Simulation summary

- TiTa2Nb5 [I4/mmm]: r2SCAN meta-GGA titanium site moment 0.55 μB
- barite-type calcium sulfate [Pnma]: r2SCAN shifted to the HSE06 gap n∞ 1.67, high-frequency dielectric constant 2.78, 589 nm refractive index 1.68, birefringence Δn at long wavelengths 0.023, 589 nm birefringence 0.024, Vd 79; vs measured: CaSO4 (anhydrite, Cmcm): electronic permittivity = 2.5 (polycrystal, optical frequencies), size of the birefringence = 0.044 (single crystal, average value for the natural mineral); CaSO4 (phase not stated): refractive index = 1.57 (single crystal, visible region)
- KCdO3C3N3 [Pnma]: r2SCAN meta-GGA electron DOS effective mass 0.78 m_0, effective density of states for electrons at T = 300 K 1.7e+19 cm^-3, energy separation between the two lowest conduction bands 0.06 eV, mh 19 m_0, hole density-of-states effective mass 20 m_0, effective density of states in the valence band at 300 K 2.2e+21 cm^-3
- InMg2AgTe4 [I-42m]: r2SCAN + SOC r2SCAN Eg w/ SOC 1.47 eV
- SnZn3Ca4 [R-3m], Zn-site Au (8-fold site), 1 in 12: r2SCAN+SOC DOS near EF (about ±0.4 eV) 0.558 states/eV per atom
- Ni3Gd [R-3m], (01-12) surface, terminated by 3 Ni, with Gd beneath: r2SCAN meta-GGA work function 3.64 eV
- β-Si3N4 [P63/m], Si on N's site next to a vacancy of N: r2SCAN meta-GGA (remark: Si_N–v_N(-4) may not be converged; at or just beyond a band edge in HSE06) transition level ε(−3/−4) measured from the VBM 5.11 eV
- non-crystalline B0.73N0.27 (2.450 g/cc): r2SCAN+rVV10 (remark: a learned potential made the glass) Young modulus 336.546 GPa, average coordination number Z 4.392, mean bond length ⟨d⟩ 1.667 angstrom, formation energy -0.355 eV per atom, pressure (p) -3.043 GPa
- Rh5MnSc4 [P4/mmm]: r2SCAN meta-GGA mean imaginary dielectric constant ε₂ due to interband transitions at wavelengths of 800 to 2500 nm 49
- non-crystalline Ga0.29Se0.29S0.24Sb0.18: r2SCAN+rVV10 (remark: a learned potential made the glass) ion-clamped dielectric constant 9.21, static permittivity εs 17.6
- Ca8N4Se [F-43m], at 300 K: r2SCAN meta-GGA median heat-carrier MFP 24 nm, median group speed of heat-conducting phonon modes 2.8 km s⁻¹, median relaxation time τ of the heat carriers 8.2 ps
- Y6C2PTe3 [C2/m]: r2SCAN meta-GGA resistivity × MFP, worst axis 64.9 ×10⁻¹⁶ Ω m²
- RhCr [Pmma]: r2SCAN meta-GGA imaginary part of the interband dielectric function at 3 eV 22, imaginary part of the interband dielectric function at 5 eV 8.5
- ZrTl2 [I41/amd]: DFT (PBEsol) E_form -0.08 eV per atom
- ZnCdPdSc [F-43m]: LAK average volume per atom 18.5 Å3/atom
- Ru4ScB4 [I4_1/acd], inner-shell 2p electrons of Sc atoms, reference: scandium, in space group 194: r2SCAN meta-GGA electron binding energy with the Fermi level taken as zero 398.81 eV, core-electron binding energy shift (ΔCEBE) 0.51 eV, core-level shift in the initial-state approximation 0.23 eV, screening contribution to ΔEB 0.27 eV
- TmRbO2 [R-3m]: HSEsol magnetic moment 0.50 μB/atom
- Ba3Al2Sn3 [Cmcm]: r2SCAN meta-GGA spectral reflectance R(λ) at 450 nm 53 %, spectral reflectance R(λ) at 550 nm 48 %, spectral reflectance R(λ) at 633 nm 48 %, spectral reflectance R(λ) at 650 nm 47 %
- non-crystalline Si0.58Mg0.42Ox: r2SCAN+rVV10 (remark: a learned potential made the glass) volumetric mass density 2.690 g cm⁻³, Young modulus 92.500 GPa, mean coordination of the cations 4.341, mean bond length ⟨d⟩ 1.812 angstrom, formation energy -2.977 eV per atom
- YP [Pm-3m]: MS2 DOS near EF (about ±0.2 eV) 0.368 states/eV per atom
- PtNbSi [Pnma], (010) surface, 7.6 Å film: BEEF-vdW (remark: doubtful: it includes the strain energy of another functional's geometry) E_surf 2.39 J m-2
- stannite-type copper manganese tin sulfide, +1.5% biaxial strain in the (110) plane: r2SCAN meta-GGA lattice constant a 5.493 angstrom, unit-cell parameter c 10.96 angstrom, ρ_calc 4.307 g cm⁻³, average nearest-neighbor distance 2.347 angstrom, distance from copper to the closest atom in its first coordination shell 2.316 angstrom, longest Cu bond length in the first coordination shell 2.322 angstrom; vs measured: unstrained Cu2MnSnS4 (tetragonal, I-42m): a = 5.548 Å, density = 4.343 g/cm³ (X-ray density)
- Ga2Se5 [C2/m]: r2SCAN + SOC VB spin splitting 0.00 meV, α (VB spin splitting) 0.00 eV Å, spin-orbit-induced spin splitting in the conduction band 0.00 meV, spin-splitting coefficient αCB 0.00 eV Å
- α-quartz silica [P3_221], Si-site C neighboring Si-site Zr: HSE06 hybrid DFT (remark: shallow levels aren't counted) highest stable q 1 e